Calculated properties

formula & symmetry & system & method & result \\
\hline
La$_{4}$SiO$_{8}$ & #62 & Zr substitutional on La (ZrLa), 4c site (0.01, 0.25, 0.01) & r2SCAN with HSE06 band edges & unpaired electron number in the q = +1 state 0.00; unpaired electron number in the q = 0 state 1; unpaired electron number in the q = -1 state 2; unpaired electron number in the q = -2 state 1; unpaired electron number in the q = -3 state 0.00 \\
YSrF$_{5}$ & #15 & Hf substitutional on Y (HfY) & r2SCAN with HSE06 band edges & unpaired electron number in the q = +1 state 0.00; unpaired electron number in the q = 0 state 1; unpaired electron number in the q = -1 state 0.00 \\